Formula, Symmetry, Theory, net magnetic moment μ [Bohr magnetons per atom]
Li5PtBi2, P-4m2, r2SCAN meta-GGA, 0.0